DFT results

crystal & space group & system & theory & remark & result \\
\hline
Ta$_3$GaC$_2$ & P6$_3$/mmc & titanium dissolved at low concentration & r2SCAN & it replaces Ta; with a chemical potential of -0.95 eV for the replaced atom & ΔH$_{sol}$ (elemental solute reference) -1.86 eV \\
Y$_4$Al$_2$O$_9$ & P2$_1$/c & Y monovacancy, site 4e at 0.34 0.13 0.94 & r2SCAN with HSE06 band edges & further charges may be stable & emission bandwidth at room temperature for electron capture by a center of charge -2 0.70 eV \\